Simulation summary

formula & space group & functional & result \\
\hline
CsCl-type indium monoselenide & - & DFT-PBEsol & unit cell volume (Z = 1) 45.11 Å³; volume per atom 22.55 Å³ \\
orthorhombic NiPdCoFe & Pmmm & EAM (force field) & unit cell volume 49.25 Å³; number of atoms in the cell 4 \\
monoclinic vanadium monoboride & P2$_1$/m & DFT-PBEsol & unit cell volume (Z = 2) 35.46 Å³ \\
HgIn4P4S & R3m & DFT-r2SCAN & unit cell volume (hexagonal axes) 774.4 Å³; number of formula units Z 3 \\
Ca2MgSe3 & I4/mmm & HSEsol & unit cell volume 285.1 Å³; number of formula units Z 2 \\
Nb5Hf & C2/m & HSE12s+SOC & unit cell volume (12 atoms) 223.4 Å³ \\
tetragonal SnZr$_2$Mg & I4/mmm & DFT-HSE06 & unit cell volume (Z = 2) 172.1 Å³ \\
tetragonal SnCd$_7$ & P4/mmm & DFT-r2SCAN & unit cell volume 180.7 Å³; number of formula units Z 1 \\
Nb3HfO8 & Cmmm & DFT-PBEsol & unit cell volume (24 atoms) 286.0 Å³; volume per atom 11.92 Å³ \\
cubic Cu$_4$RuNb & F$\bar{4}$3m & DFT (LDA) & unit cell volume (24 atoms) 291.3 Å³ \\
hexagonal Ge$_3$P$_4$ & P6$_3$/m & DFT-PBE & unit cell volume (Z = 2) 338.6 Å³ \\
tetragonal Ru$_2$LaGe$_2$ & I4/mmm & DFT-PBEsol & unit cell volume (Z = 2) 183.3 Å³ \\
hexagonal RhTi$_6$P$_2$ & P$\bar{6}$2m & DFT-r2SCAN & unit cell volume (9 atoms) 137.2 Å³ \\
Mg3Al2Sb4 & C2/c & DFT-HSE06 & unit cell volume 1003 Å³; number of atoms in the cell 36 \\
tetragonal Al$_2$YLaO$_6$ & I$\bar{4}$2m & SevenNet-l3i5 (machine-learned potential) & unit cell volume (20 atoms) 215.5 Å³ \\
Bi2In2S5O & P1 & MACE-MPA-0 (machine-learned potential) & unit cell volume (Z = 1) 238.9 Å³ \\
trigonal MoTiC & P3m1 & DFT-PBE & unit cell volume 37.95 Å³; number of formula units Z 1 \\
hexagonal MoZrN$_2$ & P6$_3$/mmc & DFT-r2SCAN & unit cell volume (8 atoms) 87.92 Å³ \\
hexagonal Cu$_2$Mg & P6/mmm & DFT-PBEsol & unit cell volume (3 atoms) 42.06 Å³; volume per atom 14.02 Å³ \\
tetragonal Co$_4$Fe$_5$ & I4/mmm & DFT-r2SCAN & unit cell volume (18 atoms) 205.4 Å³ \\
trigonal GaSrGeH & P3m1 & MS2 & unit cell volume 76.51 Å³; number of atoms in the cell 4 \\
hexagonal Nb$_3$NiS$_6$ & P6$_3$22 & DFT-r2SCAN & unit cell volume 348.8 Å³; number of atoms in the cell 20 \\
tetragonal Ir$_3$MoZr$_4$ & I4/mmm & PET-OMat-S (machine-learned potential) & unit cell volume (Z = 2) 288.4 Å³ \\
trigonal MgCd$_5$S$_5$Te & P3m1 & DFT-PBEsol & unit cell volume (Z = 1) 310.1 Å³ \\